* tetragonal ordered Pt₃In₀.₅Al₀.₅ (P4/mmm): PET-OMat-S (machine-learned potential) ΔEf -0.53 eV/atom
* cubic Mg₃NiO₄ (Pm-3m): Boltzmann equation in r2SCAN (remark: without scattering by spins) κL anisotropy (max/min) at 300 K from the r²SCAN phonon BTE 1.00, smallest principal value of the lattice thermal conductivity tensor at 300 K from the Boltzmann transport equation with r²SCAN 39.25 W/m-K, mean κ_lat at T = 300 K obtained by solving the phonon Boltzmann equation with r2SCAN force constants 39.25 W/m-K, direction-averaged κL (r2SCAN, 300 K, 50 nm grains) 13.8 W/m-K